Compound & Space group & Method & Calculated absorption edge offset above E$_{g}$ [eV] & Direct absorption onset at α = 10 μm⁻¹ [eV] & Absorption coefficient at 589 nm from direct transitions [per μm] & Ideal PCE at 0.5 μm absorber thickness (direct transitions only) [%] \\
\hline
K$_{3}$Ce$_{2}$TiSe$_{6}$ & C2/m & r2SCAN+rVV10 shifted to the HSE06 gap & 0.11 & 4.12 & 0.00 & 12.2 \\
FeIn$_{2}$O$_{4}$ & I4$_{1}$/amd & r2SCAN+U shifted to the HSE06 gap & 1.69 & 4.07 & 0.019 & 2.7 \\